Computed values

[rVV10] trigonal cesium antimony chloride in P321: formation energy = -1.6 eV per atom
[r2SCAN+rVV10] CsAgBiBr6 in C2: formation energy = -0.9 eV per atom
[r2SCANh] IrVO5 in C2/c: formation energy = -1.6 eV per atom
[DFT-r2SCAN] cadmium oxide (CdO) in P6_3mc: formation energy = -1.2 eV per atom [experiment: CdO (cubic, Fm-3m): formation enthalpy -258.4 kJ/mol, or -1.339 eV/atom (298 K)]
[DFT-r2SCAN] NiIr3B3 in R-3: formation energy = -0.2 eV per atom
[r2SCAN+U] Cu3NiO6 in Cmmm: formation energy = -0.7 eV per atom
[DFT-r2SCAN] K3Mo4O12 in Im-3m: formation energy = -2.2 eV per atom
[DFT-r2SCAN] Y2Pd4P3 in I-4m2: formation energy = -1.1 eV per atom